SrGd2PtO5 (space group P4/mbm, tetragonal) was studied in r²SCAN, where its net magnetic moment μ equals 0.00 μB/atom.
the Ru-ended RuSi(111)/Ir(111) interface was studied in r²SCAN+rVV10, where its equilibrium interfacial distance d_0 equals 2.09 angstrom.
Within HSE06+SOC, free holes in orthorhombic perovskite strontium stannate (space group Pnma, orthorhombic) is found to have a maximum S²σ/τ at 300 K of 19 ×10¹⁰ W/(m K² s), a maximum S²σ/τ at 600 K of 37 ×10¹⁰ W/(m K² s) and a maximum S²σ/τ at 900 K of 44 ×10¹⁰ W/(m K² s).
La4Zn4InGa3 (space group Pm, monoclinic) was studied in HSE, where its N(E) within ~0.4 eV of E_F equals 0.432 states/eV per atom.
CdPb2HgS3Se (space group Pm, monoclinic) was studied in SCAN0, where its calculated band gap E_g equals 2.73 eV.
Within r²SCAN+rVV10, Li2YInBr6 (space group R3, rhombohedral) is found to have a calculated E_g (direct) of 3.43 eV.
SrCaNiWO6 (space group Pc, monoclinic) was studied in r²SCAN+U, where its Ni 3d orbital occupancy per atom equals 8.2, its DOS-weighted average of E − E_VBM over occupied Ni 3d states equals -2.37 eV, its W 5d orbital occupancy per atom equals 3.0, its DOS-weighted average of E − E_VBM over occupied W 5d states equals -4.34 eV, its O 2p orbital occupancy per atom equals 5.1 and its DOS-weighted average of E − E_VBM over occupied O 2p states equals -2.36 eV.
YZr4N4 (space group I4/m, tetragonal) was studied in GGA-PBEsol, where its electrical resistivity of a square nanowire 8 nm wide at 300 K equals 33.6 μΩ cm.
C22H12S2 (space group P1, triclinic) was studied in r²SCAN+rVV10, where its calculated band gap E_g equals 1.38 eV.
Within r²SCAN, Ni14AlAs (space group P4/mmm, tetragonal) is found to have an average Ni Bader charge of -0.13 e, an average Al Bader charge of 2.03 e and an average As Bader charge of -0.16 e.
La5AsTe4 (space group I4/mmm, tetragonal) was studied in r²SCAN+rVV10, where its perceptual lightness L* equals 51, its a* value equals -2, its CIELAB b* equals -3 and its CIELAB chroma equals 3.
Li2RaGeSe4 (space group I-42m, tetragonal) (+0.8% biaxial strain in the (001) plane) was studied in HSE, where its calculated minimum direct band gap equals 2.412 eV, its strain energy equals 0.687 meV atom⁻¹ and its mean in-plane stress σ_∥ (positive = tensile) equals 0.506 GPa.
PrCo2As2 (space group I4/mmm) was studied in r²SCAN (remark: 4f moments left out), where its volume scaling exponent of the magnetic moment equals 0.91 and its bulk modulus equals 101 GPa.
Within r²SCAN, LiCa2PuO6 (space group P21/c) is found to have an effective electron mass at 4° to the a* axis of 7.0 m_0, an electron effective mass m_e* along the b direction of 8.5 m_0 and an electron effective mass at 4° from the c axis of 10 m_0.
Within GGA-PBEsol, Mg2Cd2HgTe5 (space group Imm2, orthorhombic) (remark: without LO-TO splitting) is found to have a highest-frequency Γ mode without LO–TO splitting of 250 cm⁻¹.
Within r²SCAN, ScPt2Ga (space group I4/mmm, tetragonal) is found to have an unscreened Drude plasma energy of 2.52 eV, a minimum unscreened ħω_p over polarizations of 2.16 eV, an energy of the lowest-lying plasmon of 13.77 eV, a −ε′/ε″ (633 nm) of 0.06, a solar absorptance of an opaque sample of 40 % and a visible light transmittance of a 10 nm film of 23 %.
Within r²SCAN+SOC, free holes in BaPtSi (space group P213, cubic) (remark: The undoped crystal's own electrons and holes change the coefficient by 10 μV/K or more up to 10²¹ per cm³ at 300 K, up to 10²¹ at 600 K and up to 10²¹ at 900 K, and the second set's often at heavier doping and lower temperature too. Those values hang on the overlap, and on giving electrons and holes the same relaxation time. HSE06 gives these bands no gap) is found to have a maximum S²σ/τ at 300 K of 0.23 ×10¹⁰ W/(m K² s), a maximum S²σ/τ at 600 K of 1.5 ×10¹⁰ W/(m K² s) and a maximum S²σ/τ at 900 K of 3.8 ×10¹⁰ W/(m K² s).
Sc8Fe3RuPd4 (space group I4/mmm, tetragonal) was studied in r²SCAN, where its formation energy from the elements equals -0.55 eV/atom.
Within r²SCAN+rVV10, BaTl2Sb (space group P4mm, tetragonal) is found to have a Ba 5p orbital occupancy per atom of 6.0, a band center ε_5p − E_F of occupied Ba states of -14.21 eV, a Tl 6s orbital occupancy per atom of 1.6, a band center ε_6s − E_F of occupied Tl states of -6.14 eV, a Tl 6p orbital occupancy per atom of 1.7 and a Sb 5s orbital occupancy per atom of 1.7.
ε-Au3In was studied in HISS, where its N(E) within ~0.2 eV of E_F equals 0.214 states/eV per atom.
Within MPB, on r²SCAN with the gap of HSE06, Ca10InNb5O24 (space group P1) is found to have a short-wavelength limit of anomalous group-velocity dispersion in a waveguide of 628 nm.
The (110) facet of MgAgP (space group F-43m, cubic) (10.7 Å film) was studied in TASK, where its calculated minimum direct band gap equals 1.103 eV.
Within HSE, lanthanum metaphosphate (LaP3O9) (space group C2221, orthorhombic) is found to have a calculated band gap E_g of 7.50 eV.
Free holes in Ag2AuPS4 (space group Fmm2, orthorhombic) was studied in r²SCAN+SOC, where its Seebeck coefficient (1e+18 cm⁻³ doping, 300 K) equals 521 μV/K, its Seebeck coefficient (1e+19 cm⁻³ doping, 300 K) equals 325 μV/K, its Seebeck coefficient (1e+20 cm⁻³ doping, 300 K) equals 150 μV/K and its Seebeck coefficient (1e+21 cm⁻³ doping, 300 K) equals 77 μV/K.
Within HSE, Ca2Yb(BO3)2 (space group C2/m, monoclinic) is found to have a calculated E_g (direct) of 1.26 eV, a calculated E_g (with SOC) of 0.72 eV and a calculated smallest direct gap including spin–orbit coupling (SOC) of 0.74 eV.
Within r²SCAN+U, hafnium titanate (HfTiO4) (space group I41/amd, tetragonal) is found to have a calculated density of 6.61 g cm⁻³ and an energy relative to competing phases of 120 meV atom⁻¹. As measured, HfTiO4 (Pbcn) has a density of 7.21 g/cm³.
Within r²SCAN, SnTeO4 (space group Pnc2, orthorhombic) (remark: signs depend on the cell's orientation) is found to have a SHG coefficient d33 of 5.86 pm/V, a SHG coefficient d32 of -5.51 pm/V and a SHG coefficient d31 of 1.56 pm/V.
Within r²SCAN, the (110) facet of LiMgRhGa (space group F-43m, cubic) is found to have a WF of 3.95 eV.
Ni12GaSb3 (space group P4/mmm, tetragonal) was studied in r²SCAN, where its unscreened Drude plasma energy equals 2.72 eV, its minimum unscreened ħω_p over polarizations equals 2.18 eV, its energy of the lowest-lying plasmon equals 17.09 eV, its −ε′/ε″ (633 nm) equals 0.55, its solar absorptance of an opaque sample equals 38 % and its visible light transmittance of a 10 nm film equals 26 %.
Y2GaSi2 (space group Immm, orthorhombic) was studied in HSE12s, where its lowest optical phonon frequency at Γ (imaginary shown as negative) equals 115.7 cm⁻¹.
LaCuGa3 (space group I-4m2, tetragonal) was studied in r²SCAN, where its mean interband ε″ (800–2500 nm) equals 28.
Ga2Te5 (space group I4/m) was studied in PET-MAD-S 1.6 (machine-learned potential), where its lattice thermal conductivity (κ_xx + κ_yy + κ_zz)/3 at 300 K equals 2.745 W/mK, its lattice thermal conductivity perpendicular to the c axis at 300 K equals 2.315 W/mK, its phonon thermal conductivity along the c-axis at 300 K equals 3.606 W/mK and its isotopically pure lattice thermal conductivity κ_pure at 300 K, averaged over x, y and z equals 2.799 W/mK.